monoclinic zirconium(IV) oxide in P2₁/c, no. 14, F–F defect pair (Fᵢ–Fᵢ) by HSE (remark: the host may rearrange around F_i–F_i(0)) → metastable acceptor ionization energy (−/0) 2.90 eV, metastable (−/0) level's depth below the conduction band minimum 2.31 eV
low quartz (silicon(IV) oxide), As–As defect pair (As_{Si}–As_{Si}) by r²SCAN (remark: the host may rearrange around As_Si–As_Si(0)) → metastable (0/+) level relative to the valence band maximum 1.85 eV, metastable acceptor ionization energy (−/0) 4.46 eV
ZnTe in F-43m, Cl on Te's site next to a vacancy of Te by HSE (remark: the host may rearrange around Cl_Te–v_Te(+1)) → metastable (+/2+) level relative to the valence band maximum 0.09 eV, metastable (+/2+) level's depth below the conduction band minimum 2.15 eV
A-lanthanum sesquioxide, Al–Al defect pair (Al_{La}–Al_{La}) by PBE0 → metastable acceptor ionization energy (−/0) 5.60 eV
monoclinic HfO2 in P21/c, Sc on Hf's site next to Sr on Hf's site by HSE → metastable (3−/2−) level relative to the valence band maximum 1.66 eV, metastable (3−/2−) level's depth below the conduction band minimum 4.02 eV
zircon (ZrSiO₄), Y–N defect pair (Y_{Zr}–N_{O}) by HSE (remark: the host may rearrange around N_O–Y_Zr(+1)) → metastable (+/2+) level relative to the valence band maximum 1.03 eV, metastable (+/2+) level's depth below the conduction band minimum 5.43 eV
hafnium zirconate in Pc, no. 7, W–Ga defect pair (W_{Hf}–Ga_{Hf}), an ordered alloy by r²SCAN (remark: some electrons of Ga_Hf–W_Hf(-7) may be the host's own; Ga_Hf–W_Hf(-7) may not be converged; the host may rearrange around Ga_Hf–W_Hf(-7); a level of Ga_Hf–W_Hf may be missing) → metastable (7−/6−) level relative to the valence band maximum 4.51 eV
bixbyite diindium trioxide in Ia3̄, no. 206, Ti–C defect pair (Ti_{In}–C_{O}) by HSE (remark: the host may rearrange around C_O–Ti_In(+5); C_O–Ti_In(+5) may not be converged) → metastable (5+/6+) level relative to the valence band maximum 0.62 eV, metastable (5+/6+) level's depth below the conduction band minimum 1.98 eV, metastable (4+/5+) level relative to the valence band maximum 2.11 eV, metastable (4+/5+) level's depth below the conduction band minimum 0.49 eV
β-gallium sesquioxide, H–C defect pair (Hᵢ–C_{O}) by HSE (remark: C_O–H_i(+5) may not be converged; the host may rearrange around C_O–H_i(+5)) → metastable (4+/5+) level relative to the valence band maximum 1.91 eV, metastable (4+/5+) level's depth below the conduction band minimum 2.27 eV
α-aluminum(III) oxide, Cu–N defect pair (Cuᵢ–N_{O}) by HSE → metastable (3+/4+) level relative to the valence band maximum 0.08 eV, metastable (3+/4+) level's depth below the conduction band minimum 8.02 eV
4H-carborundum, F–Si defect pair (Fᵢ–Si_{C}) by r²SCAN → metastable (2+/3+) level relative to the valence band maximum 0.54 eV, metastable (+/2+) level relative to the valence band maximum -0.13 eV, metastable (0/+) level relative to the valence band maximum 1.40 eV, metastable acceptor ionization energy (−/0) 0.88 eV
aluminium nitride, H–Ge defect pair (Hᵢ–Ge_{Al}) by HSE → metastable (2−/−) level relative to the valence band maximum 4.67 eV, metastable (2−/−) level's depth below the conduction band minimum 0.93 eV